Simulation summary

formula; space group; method; remark; mixing energy relative to BaRuO3 and PbRuO3 in the P63mc structure [meV/atom]
BaPbRu2O6; P3m1; MACE-MPA-0 (machine-learned potential); doubtful: the cell and its end members may not have kept one structure; 11.46